Computed values

r²SCAN+rVV10 shifted to the HSE06 gap gives GaTeSe2 (space group Pm, no. 6) an index of refraction at 4° to the a-axis for a wavelength of 589 nm of 3.67, a b-axis refractive index at 589 nm of 3.91 and an index of refraction at 589 nm almost perpendicular to the ab-plane of 4.21. r2SCAN gives Sr2Ir5Si4 (space group Fmmm, no. 69) an ε1 at 633 nm of -1.7 and an imaginary permittivity ε″ at 633 nm of 13.